{"formula": "triclinic CoLi₂₄Nb₇O₂₈", "sg": "P1", "xc": "r2SCAN", "cell volume V (60 atoms) [Å³]": 587.4}
{"formula": "tetragonal As₄Ca₂Ir₃Rh", "sg": "P4̄m2", "xc": "r2SCAN", "cell volume V (10 atoms) [Å³]": 180.3}
{"formula": "tetragonal Ca₂GeP₄Sn", "sg": "I4̄", "xc": "mBEEF", "cell volume V (16 atoms) [Å³]": 407.8}
{"formula": "low quartz (silicon dioxide)", "xc": "non-SCC DFTB (tight binding)", "cell volume V [Å³]": 110.6, "number of atoms in the cell": 9}